Formula  Space group  System  Functional  Result
CN₃S₃Sc₈  R3̄m  -  r²SCAN  shear modulus 94.4 GPa; Young's modulus 229 GPa; Poisson ratio 0.21; density 3.75 g/cm³; hydrostatic bulk modulus 132 GPa; universal anisotropy index 0.05
AlMoN₂Ta₂  P4/nmm  -  WC  density of states within about 0.4 eV of the Fermi level 0.314 states/eV per atom
C₄H₄Al₂Br₆N₂  P2₁/c  -  r²SCAN+rVV10  energy above hull 149 meV/atom; cohesive energy 4.28 eV/atom; density 2.82 g/cm³
KO₁₃P₄Ta  P2₁2₁2₁  N atom occupying an O lattice site, Wyck. 4a, frac. coords. 0.01 0.27 0.51  r²SCAN with HSE06 band edges  transition level above valence band (0/-1) 2.17 eV; transition level below conduction band (0/-1) 3.26 eV